Computed values

Within LDA, beta-FeB (Pnma) is found to have a net magnetic moment of 1.22 μB per formula unit. Within r2SCAN, SnH4 (C2/c) is found to have a magnetic moment of 0.00 μB per formula unit. Within r2SCAN, Nb4Pb2C3 (P-3m1, No. 164) is found to have a magnetic moment per formula unit of 0.00 μB. Within PBE, magnesioferrite (MgFe2O4) (remark: not the ground state) is found to have a total spin moment of 9.78 μB per formula unit.